DFT results

At the r²SCAN's bands fitted to HSE06's (with spin-orbit coupling) level, CdBeGe2P4 (I-4) shows an Eg used (HSE06+SOC) of 1.69 eV.
At the rev-vdW-DF2 level, Ga3InSe4 (R3m) (using the InGa3S4 cell parameters) shows a me* of 0.27 mₑ.